Simulation summary

crystal & symmetry & system & theory & remark & result \\
\hline
MgZn4Al & Immm & - & r2SCAN & - & imaginary dielectric function ε$_{2}$ (interband only) at 3 eV 7.3; imaginary dielectric function ε$_{2}$ (interband only) at 5 eV 1.6 \\
Sr2InRh3O8 & R3m & - & r2SCAN & - & specific isochoric heat capacity c$_{v}$ at T = 298 K 0.375 kJ/(kg K) \\
amorphous Si$_{0.68}$Zn$_{0.32}$O$_{1.68}$ & - & - & r²SCAN+rVV10 & a learned potential made the glass & ρ 2.96 g cm⁻³ \\
MgMnF5 & P-1 & - & r²SCAN+U & - & Weiss temperature θ$_{W}$ -42 K \\
AsCaLi$_{2}$P & I4mm & in the Li$_{2}$BaAsP lattice & r2SCAN & - & density of electronic states g(E) within roughly 0.2 eV on either side of the Fermi level 0.068 states/eV per atom \\
Mo(S$_{1-x}$O$_{x}$)$_{2}$ (x = 0.064) & R3m & chemically disordered alloy & HSE06 & - & computed band gap with SOC 1.43 eV; computed min. direct E$_{g}$ (sampled k-points) 2.17 eV; computed bowing constant of the band gap -0.43 eV \\
VMnIrNi & Pmmm & - & PBEsol+DMFT & - & highest long-lived on-site d-electron moment in the paramagnetic (PM) phase 1.446 μ_B; largest instantaneous d-shell magnetic moment 2.443 μ_B; quasiparticle mass enhancement 2.530 \\
CaPbZn$_{2}$F$_{8}$ (calcium lead zinc fluoride) & I-4 & - & r2SCAN & - & electron effective mass 1.70 m_0 \\
Ti-Nb-Zn compound TiNbZn$_{6}$ & P4/mmm & - & PBEsol & - & ΔH$_{f}$ -0.2 eV per atom \\
C$_{16}$H$_{15}$FN$_{2}$O$_{4}$ & P-1 & - & r²SCAN+rVV10 & - & ΔH$_{f}$ -0.3 eV per atom \\
hexagonal H$_{3}$LaO$_{3}$ & - & - & r2SCAN & - & number of electrons in occupied 5d states per La atom 1.1; normalized first moment of the occupied La 5d projected density of states about the VBM -2.61 eV; number of electrons in occupied 4f states per La atom 0.2; normalized first moment of the occupied La 4f projected density of states about the VBM -1.68 eV; number of electrons in occupied 2p states per O atom 4.9; normalized first moment of the occupied O 2p projected density of states about the VBM -2.27 eV \\
Cr-In compound CrIn & Fd-3m & - & HSE06 & - & computed band gap E$_{g}$ 0.0 eV \\